Mg4Bi (I4/m) by r2SCAN → plasma frequency 6.09 eV, rms Fermi velocity 10.4 ×10⁵ m/s, resistivity times mean free path 14.4 ×10⁻¹⁶ Ω m², lowest plasma frequency 6.08 eV, highest plasma frequency 6.10 eV, resistivity times mean free path along best axis 14.3 ×10⁻¹⁶ Ω m²
Ag2Zn2Sn (P4/mbm) by r2SCAN → plasma frequency 7.33 eV, rms Fermi velocity 11.0 ×10⁵ m/s, resistivity times mean free path 10.7 ×10⁻¹⁶ Ω m², lowest plasma frequency 7.26 eV, highest plasma frequency 7.37 eV, resistivity times mean free path along best axis 10.6 ×10⁻¹⁶ Ω m²
PdCr2Ta4Se12 (palladium chromium tantalum selenide) (C2/m) by r2SCAN+rVV10 → plasma frequency 1.82 eV, rms Fermi velocity 3.31 ×10⁵ m/s, resistivity times mean free path 56.1 ×10⁻¹⁶ Ω m², lowest plasma frequency 0.66 eV, highest plasma frequency 2.72 eV, resistivity times mean free path along best axis 27.0 ×10⁻¹⁶ Ω m²
La4Ag3Si (lanthanum silver silicide) (P4/mmm) by r2SCAN → plasma frequency 3.10 eV, rms Fermi velocity 3.56 ×10⁵ m/s, resistivity times mean free path 20.1 ×10⁻¹⁶ Ω m², lowest plasma frequency 2.22 eV, highest plasma frequency 3.46 eV, resistivity times mean free path along best axis 16.7 ×10⁻¹⁶ Ω m²
YMoB3 (P21/m) by r2SCAN → plasma frequency 3.39 eV, rms Fermi velocity 5.10 ×10⁵ m/s, resistivity times mean free path 22.9 ×10⁻¹⁶ Ω m², lowest plasma frequency 3.00 eV, highest plasma frequency 3.93 eV, resistivity times mean free path along best axis 18.0 ×10⁻¹⁶ Ω m²
Sr3Mg7Au4 (C2/m) by r2SCAN → plasma frequency 3.97 eV, rms Fermi velocity 5.18 ×10⁵ m/s, resistivity times mean free path 18.0 ×10⁻¹⁶ Ω m², lowest plasma frequency 2.98 eV, highest plasma frequency 4.96 eV, resistivity times mean free path along best axis 12.1 ×10⁻¹⁶ Ω m²
BaCuPu2N4 (barium copper plutonium nitride) (Cmcm) by r2SCAN → plasma frequency 0.97 eV, rms Fermi velocity 1.91 ×10⁵ m/s, resistivity times mean free path 108 ×10⁻¹⁶ Ω m², lowest plasma frequency 0.55 eV, highest plasma frequency 1.21 eV, resistivity times mean free path along best axis 67.1 ×10⁻¹⁶ Ω m²
Y5Ir2 intermetallic (C2/c) by r2SCAN → plasma frequency 1.81 eV, rms Fermi velocity 1.93 ×10⁵ m/s, resistivity times mean free path 31.7 ×10⁻¹⁶ Ω m², lowest plasma frequency 1.54 eV, highest plasma frequency 2.12 eV, resistivity times mean free path along best axis 24.4 ×10⁻¹⁶ Ω m²